Q: What does DFT (PBEsol) give for MgHgSe2 (space group P3m1)?
A: The bulk modulus is 49 GPa.

Q: What does DFT (PBEsol) give for tetragonal ordered In0.5Ga0.5N (space group P-4m2, tetragonal) (+2.4% [001] uniaxial strain)?
A: The bulk modulus is 155 GPa.